Simulation summary

At the r2SCAN+DMFT at 600 K with a fixed double counting level, Co₂NiPt intermetallic [Ama2] shows a magnetic-ion contribution to the states at the poorer edge of the DMFT gap (0 if there is no gap or a wide band sets it) of 0.00 %.

At the r2SCAN level, Sr₆CSCl₆ [P4/mmm] shows a mean atomic volume of 29.3 A^3/atom.

According to r2SCAN+rVV10 and r2SCAN, AlSe [P63/mmc] has an electron polaron coupling constant α of 0.479, an electron polaron stabilization energy of 20 meV, an electron polaron effective mass of 0.53 m_e, a hole Fröhlich coupling constant of 0.701, a hole-polaron binding energy E_b of 30 meV and a h⁺ polaron eff. mass of 0.69 m_e.

At the r2SCAN+rVV10 level, barium strontium manganese sulfide (BaSr₂MnS₄) [Cmcm] shows an average volume of barium atoms by Bader partitioning of 28.0 Å^3, an average volume of strontium atoms by Bader partitioning of 18.4 Å^3, an average volume of manganese atoms by Bader partitioning of 13.6 Å^3 and an average volume of sulfur atoms by Bader partitioning of 33.8 Å^3.

At the r2SCAN level, lanthanum ruthenium germanide (La₅Ru₃Ge₂) [I2₁3] shows an imaginary part of the interband dielectric function at 3 eV of 17 and an imaginary part of the interband dielectric function at 5 eV of 9.2.

According to LDA, Zn₂Ni₄ScYSr₂ [C222] (using the Sr₂YScPt₄Zn₂ cell parameters) has a DOS within ~0.2 eV of E_F of 0.607 states/eV per atom.

At the r2SCAN level, K₄Ni(N₃)₆·2H₂O [P1̄] shows a Pugh's ratio B/G of 3.47, a P-wave velocity V_P of 3.91 km s⁻¹, a transverse elastic wave velocity v_t of 1.78 km s⁻¹, a mean sound speed of 2.01 km s⁻¹, a θ_D of 252 K and an amorphous limit of the lattice thermal conductivity of 0.74 W/m·K.

At the PET-OMat-S+D3(BJ) (machine-learned potential) level, SO₃ [P2₁/c] ((001) plane strained biaxially by +2%) shows a strain energy of 1.605 meV per atom and a mean in-plane normal stress in the tension-positive convention of 0.875 GPa.

According to rSCAN, PbCs₂ClI₃ [Immm] has a harmonic mean of the directional hole effective masses of 0.331 m_e.

At the SG4 level, CaPdAl₆ intermetallic [P4/mmm] ((001) plane strained biaxially by -1.6%) (remark: doubtful) shows a strain energy of 3.181 meV per atom.

According to r2SCAN with HSE06 band edges, an O atom occupying a F lattice site in perovskite MgKF₃ has a trap level E_t − E_v (+/0) of 1.65 eV, a trap depth E_c − E_t (+/0) of 7.95 eV, a trap level E_t − E_v (0/−) of 4.98 eV and a trap depth E_c − E_t (0/−) of 4.63 eV.

According to r2SCAN, Ti₅TaRu₄ intermetallic [P4/mmm] has a ⟨q_Bader⟩(Ti) of 1.34 e, a ⟨q_Bader⟩(Ta) of -0.75 e and a ⟨q_Bader⟩(Ru) of -1.49 e.

At the r2SCAN+U level, NpCs₂I₂Br₄ [I4/mmm] shows a Np-site μ_spin magnitude (incl. SOC) of 2.87 Bohr magnetons.

At the r2SCAN level, the (112̄0) surface of barium ruthenium iridium oxide (Ba₃Ru₂IrO₉) [R3̄m] shows a surface energy σ of 1.02 J m⁻².

According to r2SCAN+rVV10, C₁₆H₁₇CuNO₄S [P1̄] has a number of electrons in occupied 2p states per N atom of 3.6, a nitrogen 2p band centre (filled states only, valence band top at zero) of -4.65 eV, a number of electrons in occupied 1s states per H atom of 0.7, a hydrogen 1s band centre (filled states only, valence band top at zero) of -5.87 eV, a number of electrons in occupied 3d states per Cu atom of 9.2 and a copper 3d band centre (filled states only, valence band top at zero) of -2.28 eV.

According to r2SCAN + SOC, hole carriers in barium copper tin sulfide (BaCu₂SnS₄) [P3₁21] (remark: The undoped crystal's own electrons and holes change the coefficient by 10 μV/K or more up to 10¹⁹ per cm³ at 900 K, and the second set's often at heavier doping and lower temperature too. Those values, of which some even have their sign reversed, hang on the gap, and on giving electrons and holes the same relaxation time. r2SCAN usually makes a gap too narrow. HSE06 gives these bands a gap of 1.60 eV) has an absolute Seebeck coefficient S(T = 900 K) at doping level N = 1e+19 cm⁻³ of 473 uV/K, an absolute Seebeck coefficient S(T = 900 K) at doping level N = 1e+20 cm⁻³ of 308 uV/K and an absolute Seebeck coefficient S(T = 900 K) at doping level N = 1e+21 cm⁻³ of 138 uV/K.

According to r2SCAN+rVV10, cubic LaSb(100) on top of hexagonal Tm(0001) has an ideal work of separation (W_sep) of 1.73 J m⁻², a shortest nearest-neighbour distance across the interface of 3.01 Å and a contact potential difference Φ(LaSb) − Φ(Tm) of 0.35 eV.

At the r2SCAN level, the (010) surface of silver tin arsenide (AgSn₂As₃) [Cc] (remark: on (010), next to As and Sn) shows a dissociative adsorption barrier of gas-phase H₂ (r2SCAN) of 0.787 eV, a r2SCAN final-state (FS) energy of H₂ split into neighbouring adsorbates of -0.54 eV and a r2SCAN saddle-point energy for H₂ dissociation of 0.79 eV.

According to r2SCAN+rVV10, the (110) surface of Ga₂ZnGeN₄ [I4̄2m] has a surface electron affinity E_ea calculated with a semilocal XC functional of 4.11 eV and a surface semilocal IP of 6.18 eV.

According to r2SCAN+rVV10 with HSE06 band edges, a Ta atom occupying a Th lattice site in strontium thorium bromide (SrThBr₆) [Pmma] (at the defect's most favorable μ limit) has a defect formation enthalpy with the Fermi energy at midgap of 1.88 eV.

According to r2SCAN + SOC, hole carriers in lutetium aluminum carbide (LuAl₃C₃) [P6₃/mmc] (remark: The undoped crystal's own electrons and holes change the coefficient by 10 μV/K or more up to 10¹⁹ per cm³ at 600 K and up to 10²⁰ at 900 K, and the second set's often at heavier doping and lower temperature too. Those values, of which some even have their sign reversed, hang on the gap, and on giving electrons and holes the same relaxation time. r2SCAN usually makes a gap too narrow. HSE06 gives these bands a gap of 0.70 eV) has an absolute Seebeck coefficient S(T = 900 K) at doping level N = 1e+18 cm⁻³ of -82 uV/K, an absolute Seebeck coefficient S(T = 900 K) at doping level N = 1e+20 cm⁻³ of 173 uV/K and an absolute Seebeck coefficient S(T = 900 K) at doping level N = 1e+21 cm⁻³ of 90 uV/K.

At the r2SCAN+D3(BJ) level, SnZr₃Se₆Te₂ [P1] (at 2 GPa) shows a longest Se–X distance (X = first-shell neighbor) of 2.837 Å and a change in cell volume of -5.922 %.

At the r2SCAN+rVV10 level, NbTeSe [R3m] shows a wavelength of the dip in reflectivity of 700 nm and a reflectance R(λ_dip) of 33 %.

At the AK13 level, Al₄GeAs₂Se [I4̄2m] shows an electron band mass of 0.44 m_e.

At the HSE06 level, silver gold fluoride (Ag₂AuF₃) [C2/m] shows a calculated E_gap of 0.00 eV.

At the r2SCAN level, the (021) surface of strontium indium germanide (Sr₃In₂Ge) [Cmcm] (Sr-terminated, with SrGe and In beneath) shows a Sr surface-atom displacement along the outward normal, referenced to the slab center of -0.21 Å.

At the r2SCAN level, AgAu₂Zn₅ intermetallic [I4/mmm] shows an electric field gradient V_zz at Ag of -3.38 ×10²¹ V/m² and a quadrupole asymmetry parameter for silver of 0.00.

According to r2SCAN with HSE06 band edges, N on O's site in BiVO4 [Pbcn] (site 8d at 0.15 0.31 0.04) has a ZPL energy for electron capture by the 0 charge state of 2.63 eV, a relaxation energy E_rel (electron capture, initial charge 0) of 1.13 eV, a mean phonon energy ħω for electron capture at q = 0 of 63 meV, a lower bound to the Huang-Rhys S factor for electron capture at a centre in charge state 0 of 17.9, a classical activation energy for non-radiative electron capture by a centre of charge 0 of 0.50 eV and an emission peak energy for radiative electron capture in charge state 0 of 1.51 eV.

At the r2SCAN+rVV10 shifted to the HSE06 gap level, C₁₆H₂₀MnN₈O₆ [P1̄] shows a refractive index at 37° from [001] at a wavelength of 589 nm of 1.46, a principal refractive index at 589 nm (41° from a) of 1.68 and a refractive index at 589 nm in a direction 25° from the b axis of 1.83.

At the r2SCAN+rVV10 level, Fr2NbBr4Cl2 [I4/mmm] shows a net magnetic moment μ of 0.00 μ_B/atom.

At the r2SCAN+rVV10 level, Ba₆Te₂Se₃S [C2/m] (at T = 600 K) shows a 50% thermal conductivity accumulation frequency at 100 nm grain size of 42 1/cm and a 90% thermal conductivity accumulation frequency at 100 nm grain size of 83 1/cm.

At the revPBE level, sodium vanadium oxide (NaV₂O₄) [C2/c] shows a heat of formation of -2.12 eV/atom.